Computed values

| formula | space group | functional | remark | result |
|---|---|---|---|---|
| ScC | R-3c | PBEsol | - | cell volume (hexagonal axes, Z = 18) 451.8 Å³ |
| Y4As3S | I4/mmm | r2SCAN+rVV10 | - | cell volume 377.3 Å³; number of atoms in the cell 16 |
| Bi2SbTe5 | No. 123 | r2SCAN+rVV10 | - | cell volume 257.6 Å³; number of atoms in the cell 8 |
| V5B2HS | No. 140 | r2SCAN | - | cell volume 346.0 Å³; number of formula units Z 4 |
| HfCo3Zn2 | No. 123 | HSEsol | doubtful: the cell isn't fully relaxed | cell volume (6 atoms) 84.31 Å³ |
| Ru3WO8 | No. 71 | r2SCAN | - | cell volume (Z = 2) 258.5 Å³; volume per atom 10.77 Å³ |
| Rb2NaBeF6 | No. 225 | mBEEF | - | cell volume (40 atoms) 561.2 Å³ |
| Y3Ir8Cu | No. 160 | r2SCAN | - | cell volume (hexagonal axes) 625.3 Å³; number of formula units Z 3 |
| ZrNbCN | No. 123 | PET-OMat-S (machine-learned potential) | - | cell volume 47.31 Å³; number of formula units Z 1 |
| CuMnO2 | C2/m | r2SCAN+U+rVV10 | - | cell volume 91.52 Å³; number of atoms in the cell 8; volume per atom 11.44 Å³ |
| PdHg | No. 63 | r2SCAN | - | cell volume (Z = 4) 145.3 Å³ |
| CrGe2 | No. 123 | r2SCAN | - | cell volume 46.95 Å³; number of formula units Z 1; volume per atom 15.65 Å³ |
| TiTa2CN2 | No. 156 | PBEsol | - | cell volume (Z = 1) 63.35 Å³ |
| Co2HfSi2 | No. 139 | PBEsol | - | cell volume 129.6 Å³; number of atoms in the cell 10 |
| In2Al3As4Sb | Imm2 | PBEsol | - | cell volume 523.3 Å³; number of formula units Z 2; volume per atom 26.17 Å³ |
| V3AuC | No. 221 | r2SCAN | - | cell volume (Z = 1) 64.65 Å³ |
| HfGe3O8 | No. 139 | MACE-MPA-0 (machine-learned potential) | - | cell volume 234.3 Å³; number of atoms in the cell 24 |
| Pt7NiGe4 | No. 12 | SevenNet-l3i5 (machine-learned potential) | - | cell volume 369.4 Å³; number of atoms in the cell 24 |
| NbCo2Pt | No. 123 | r2SCAN+rVV10 | - | cell volume (4 atoms) 52.80 Å³; volume per atom 13.20 Å³ |
| BaBiO3 | P-1 | PBEsol | - | cell volume (40 atoms) 668.8 Å³ |
| GePbSi3C4Sn | P1 | r2SCAN | - | cell volume (10 atoms) 145.6 Å³ |
| VMnNi6 | No. 25 | SevenNet-0 (machine-learned potential) | - | cell volume (Z = 1) 88.67 Å³ |
| In4PAsSb2 | R3m | PBE | - | cell volume (hexagonal axes, 24 atoms) 771.8 Å³ |
| MgZn3SeSTe2 | No. 5 | optPBE-vdW | - | cell volume 854.6 Å³; number of formula units Z 4 |
| TaNbW2 | No. 6 | PBE | - | cell volume 68.24 Å³; number of formula units Z 1; volume per atom 17.06 Å³ |
| Sn6Si5C | No. 8 | r2SCAN | - | cell volume (24 atoms) 599.6 Å³ |
| chalcopyrite BeGeAs2 | - | r2SCAN | - | cell volume 317.3 Å³; number of atoms in the cell 16 |
| Cd3ZnSeTe3 | R3m | Stillinger-Weber (force field) | - | cell volume (hexagonal axes) 741.2 Å³; number of formula units Z 3 |
| Heusler Ru2MnGe | - | LDA | - | cell volume 203.4 Å³; number of atoms in the cell 16; volume per atom 12.71 Å³ |
| Na21Ba5B24 | P4/mmm | r2SCAN | - | cell volume (Z = 1) 1156 Å³ |
| SrMg2N2 | P-3m1 | PET-OMAD-S+D3(BJ) (machine-learned potential) | - | cell volume (Z = 1) 68.83 Å³ |
| HMnCl3 | P-1 | rVV10 | not the ground state | cell volume (10 atoms) 206.8 Å³ |